compound	space group	method	result
Lu2Sn2O7	Fd-3m	r2SCAN+rVV10	cell volume V 1084 Å³; number of formula units Z 8
MnFeSi2N4	P21	DFT-r2SCAN	unit cell volume 168.3 Å³; number of formula units Z 2
monoclinic Cu₃Rh₂	C2/m	DFT-HSE06	volume of the unit cell 127.6 Å³; number of atoms in the cell 10
SnGeSc4S8	R3m	DFT-HSE06	unit-cell volume (hexagonal axes) 982.6 Å³; number of formula units Z 3; volume per atom 23.40 Å³
orthorhombic ZrGd₂O₅	Cmcm	DFT-r2SCAN	volume of the unit cell (32 atoms) 517.4 Å³
monoclinic Zn₃Cd₂O₅	Cm	DFT-PBEsol	unit-cell volume (20 atoms) 268.0 Å³
weberite-type NbGd₃O₇	C222₁	DFT-r2SCAN	unit-cell volume (44 atoms) 607.2 Å³; volume per atom 13.80 Å³
CuInF4	Cmmm	SevenNet-l3i5 (machine-learned potential)	volume of the conventional unit cell 175.8 Å³; number of atoms in the cell 12
tetragonal Ni₆FeCr	P4/mmm	MEAM (force field)	unit cell volume 89.38 Å³; number of formula units Z 1
tetragonal AgPdCaSi₂	I4̄m2	DFT-r2SCAN	volume of the unit cell 181.5 Å³; number of atoms in the cell 10
hexagonal gallium mononitride (GaN)	P6₃/mmc	PET-OMAD-S (machine-learned potential)	volume of the conventional unit cell (Z = 2) 38.55 Å³
cubic InYF₆	Fm3̄m	DFT-r2SCAN	volume of the conventional unit cell 611.4 Å³; number of formula units Z 4; volume per atom 19.11 Å³